Simulation summary

Y₂BeO₄ [Pnma, orthorhombic], conduction-band electrons by r²SCAN+SOC -> Seebeck coefficient at 600 K and a carrier concentration of 1e+18 cm⁻³ -508 μV/K, Seebeck coefficient at 600 K and a carrier concentration of 1e+19 cm⁻³ -312 μV/K, Seebeck coefficient at 600 K and a carrier concentration of 1e+20 cm⁻³ -136 μV/K
ZnIn2SnSb4 [I-42m], holes by HSE06+SOC -> Seebeck coefficient at 600 K and a carrier concentration of 1e+18 cm⁻³ 138 μV/K, Seebeck coefficient at 600 K and a carrier concentration of 1e+19 cm⁻³ 283 μV/K, Seebeck coefficient at 600 K and a carrier concentration of 1e+20 cm⁻³ 125 μV/K
NbOI₃ [C2, monoclinic], p-type carriers by r²SCAN+SOC (remark: The undoped crystal's own electrons and holes change the coefficient by 10 μV/K or more up to 10¹⁹ per cm³ at 900 K, and the second set's often at heavier doping and lower temperature too. Those values hang on the gap, and on giving electrons and holes the same relaxation time. r2SCAN usually makes a gap too narrow. HSE06 gives these bands a gap of 1.42 eV) -> Seebeck coefficient at 600 K and a carrier concentration of 1e+18 cm⁻³ 666 μV/K, Seebeck coefficient at 600 K and a carrier concentration of 1e+19 cm⁻³ 469 μV/K, Seebeck coefficient at 600 K and a carrier concentration of 1e+20 cm⁻³ 271 μV/K, Seebeck coefficient at 600 K and a carrier concentration of 1e+21 cm⁻³ 74 μV/K
KGeON [Pca2₁, orthorhombic], conduction-band electrons by r²SCAN+SOC -> Seebeck coefficient at 600 K and a carrier concentration of 1e+18 cm⁻³ -456 μV/K, Seebeck coefficient at 600 K and a carrier concentration of 1e+19 cm⁻³ -263 μV/K, Seebeck coefficient at 600 K and a carrier concentration of 1e+20 cm⁻³ -100 μV/K
LuNbO₄ [C2/m, monoclinic], conduction-band electrons by HSE06+SOC -> Seebeck coefficient at 600 K and a carrier concentration of 1e+18 cm⁻³ -624 μV/K, Seebeck coefficient at 600 K and a carrier concentration of 1e+19 cm⁻³ -426 μV/K, Seebeck coefficient at 600 K and a carrier concentration of 1e+20 cm⁻³ -234 μV/K, Seebeck coefficient at 600 K and a carrier concentration of 1e+21 cm⁻³ -74 μV/K
PbGaO(BO₃) [Pnma, orthorhombic], p-type carriers by r²SCAN+SOC -> Seebeck coefficient at 600 K and a carrier concentration of 1e+18 cm⁻³ 702 μV/K, Seebeck coefficient at 600 K and a carrier concentration of 1e+19 cm⁻³ 503 μV/K, Seebeck coefficient at 600 K and a carrier concentration of 1e+20 cm⁻³ 306 μV/K, Seebeck coefficient at 600 K and a carrier concentration of 1e+21 cm⁻³ 118 μV/K
HgCd₇Te₈ [F4̄3m, cubic], p-type carriers by HSE06+SOC -> Seebeck coefficient at 600 K and a carrier concentration of 1e+18 cm⁻³ 552 μV/K, Seebeck coefficient at 600 K and a carrier concentration of 1e+19 cm⁻³ 355 μV/K, Seebeck coefficient at 600 K and a carrier concentration of 1e+20 cm⁻³ 172 μV/K, Seebeck coefficient at 600 K and a carrier concentration of 1e+21 cm⁻³ 53 μV/K
Ag2ZnSiS4 [Pc], electrons by HSE06+SOC -> Seebeck coefficient at 600 K and a carrier concentration of 1e+18 cm⁻³ -396 μV/K, Seebeck coefficient at 600 K and a carrier concentration of 1e+19 cm⁻³ -207 μV/K, Seebeck coefficient at 600 K and a carrier concentration of 1e+20 cm⁻³ -68 μV/K
Bi₂O₃ [P4̄2₁c, tetragonal], p-type carriers by r²SCAN+SOC (remark: The holes are so heavy that they may hop rather than move in bands, which the calculation assumes) -> Seebeck coefficient at 600 K and a carrier concentration of 1e+18 cm⁻³ 823 μV/K, Seebeck coefficient at 600 K and a carrier concentration of 1e+19 cm⁻³ 625 μV/K, Seebeck coefficient at 600 K and a carrier concentration of 1e+20 cm⁻³ 427 μV/K, Seebeck coefficient at 600 K and a carrier concentration of 1e+21 cm⁻³ 231 μV/K
terlinguaite (Hg₂OCl), conduction-band electrons by HSE06+SOC -> Seebeck coefficient at 600 K and a carrier concentration of 1e+18 cm⁻³ -687 μV/K, Seebeck coefficient at 600 K and a carrier concentration of 1e+19 cm⁻³ -488 μV/K, Seebeck coefficient at 600 K and a carrier concentration of 1e+20 cm⁻³ -291 μV/K, Seebeck coefficient at 600 K and a carrier concentration of 1e+21 cm⁻³ -102 μV/K
Ag2ScInO4 [P-3m1], electrons by HSE06+SOC -> Seebeck coefficient at 600 K and a carrier concentration of 1e+18 cm⁻³ -470 μV/K, Seebeck coefficient at 600 K and a carrier concentration of 1e+19 cm⁻³ -276 μV/K, Seebeck coefficient at 600 K and a carrier concentration of 1e+20 cm⁻³ -108 μV/K
Zr₂TiO₆ [P4₂/mnm, tetragonal], conduction-band electrons by r²SCAN+SOC -> Seebeck coefficient at 600 K and a carrier concentration of 1e+18 cm⁻³ -823 μV/K, Seebeck coefficient at 600 K and a carrier concentration of 1e+19 cm⁻³ -625 μV/K, Seebeck coefficient at 600 K and a carrier concentration of 1e+20 cm⁻³ -426 μV/K, Seebeck coefficient at 600 K and a carrier concentration of 1e+21 cm⁻³ -229 μV/K
In₂GeS₄ [C2/m, monoclinic], conduction-band electrons by r²SCAN+SOC (remark: The undoped crystal's own electrons and holes change the coefficient by 10 μV/K or more up to 10¹⁹ per cm³ at 900 K, and the second set's often at heavier doping and lower temperature too. Those values hang on the gap, and on giving electrons and holes the same relaxation time. r2SCAN usually makes a gap too narrow. HSE06 gives these bands a gap of 1.15 eV) -> Seebeck coefficient at 600 K and a carrier concentration of 1e+18 cm⁻³ -559 μV/K, Seebeck coefficient at 600 K and a carrier concentration of 1e+19 cm⁻³ -366 μV/K, Seebeck coefficient at 600 K and a carrier concentration of 1e+20 cm⁻³ -190 μV/K, Seebeck coefficient at 600 K and a carrier concentration of 1e+21 cm⁻³ -61 μV/K
La3Y13O24 [C2], holes by HSE06+SOC -> Seebeck coefficient at 600 K and a carrier concentration of 1e+18 cm⁻³ 722 μV/K, Seebeck coefficient at 600 K and a carrier concentration of 1e+19 cm⁻³ 524 μV/K, Seebeck coefficient at 600 K and a carrier concentration of 1e+20 cm⁻³ 326 μV/K, Seebeck coefficient at 600 K and a carrier concentration of 1e+21 cm⁻³ 129 μV/K
BaAsF [Cmcm], holes by HSE06+SOC -> Seebeck coefficient at 600 K and a carrier concentration of 1e+18 cm⁻³ 0 μV/K, Seebeck coefficient at 600 K and a carrier concentration of 1e+19 cm⁻³ 0 μV/K, Seebeck coefficient at 600 K and a carrier concentration of 1e+20 cm⁻³ 0 μV/K, Seebeck coefficient at 600 K and a carrier concentration of 1e+21 cm⁻³ -2 μV/K
CsCu₂Br₃ [Cmcm, orthorhombic], p-type carriers by HSE06+SOC -> Seebeck coefficient at 600 K and a carrier concentration of 1e+18 cm⁻³ 664 μV/K, Seebeck coefficient at 600 K and a carrier concentration of 1e+19 cm⁻³ 466 μV/K, Seebeck coefficient at 600 K and a carrier concentration of 1e+20 cm⁻³ 273 μV/K, Seebeck coefficient at 600 K and a carrier concentration of 1e+21 cm⁻³ 100 μV/K